First-principles data

With r²SCAN+rVV10 with HSE06 band edges, we obtain for the NiSb (101̄1)/LaAsTe (001) interface (remark: this method failed a lab check: a barrier's change between two metals on one substrate) an electron injection barrier of 0.20 eV.

With r²SCAN, we obtain for V4MoSn [P4/mmm] an interband part of Im ε(ω) at a photon energy of 3 eV of 21 and an interband part of Im ε(ω) at a photon energy of 5 eV of 12.

Calculations on CaPt3Ga4 [P4/mmm] with PBEsol yield a lowest zone-center optical phonon frequency (negative if imaginary) of 58.54 cm⁻¹, a phonon-limited basal-plane resistivity at 300 K of 15.30 micro-ohm cm, a c-axis resistivity due to electron-phonon scattering at 300 K of 21.89 micro-ohm cm, an electron-phonon coupling strength λ of 0.550 and a mean free path le of conduction electrons at 300 K of 6.888 nm.

Calculations on SrMgPd(210) surface [Pnma] with r²SCAN yield a surface energy σ of 0.71 J m-2.

Calculations on CsTl₂TiBr₈ [P2/m] with r²SCAN+rVV10 yield a computed bandgap of 0.00 eV.

With GW (G₀W₀@r²SCAN), we obtain for Sb(N₃)₃ (antimony(III) azide) [P1̄] (start: r²SCAN) a computed bandgap of 4.33 eV.

Calculations on La8RuSn2 [C2/m] with r²SCAN yield a color coordinate L* of 79, a color coordinate a* of 0.00, a colour coordinate b* of 1 and a CIELAB chroma C* of 1.

With r²SCAN, we obtain for Ca₄₇VSn₁₆O₁₆ [I4/mmm] a shear modulus μ of 52 GPa and a Young's modulus E of 121 GPa.